Calculated properties

Q: What does r2SCAN meta-GGA give for Ti2Co2IrPtZn2 (P-4m2) (remark: metallic, and in good metals electrons carry most of the heat)?
A: The Pugh's ratio B/G is 2.68, the longitudinal elastic wave velocity (vl) is 5.05 km s⁻¹, the transverse acoustic velocity is 2.52 km s⁻¹, the vm is 2.83 km s⁻¹, the T_Debye is 354 K and the glass limit of κ_lat is 0.99 W/mK.

Q: What does r2SCAN meta-GGA give for AlBa₂Zn₃ (No. 8)?
A: The stiffness matrix element C44 is 6.3 GPa, the stiffness matrix element C55 is 16.3 GPa, the stiffness matrix element C66 is 18.3 GPa, the stiffness matrix element C15 is -13.8 GPa, the stiffness matrix element C25 is 11.9 GPa and the stiffness matrix element C35 is -4.7 GPa.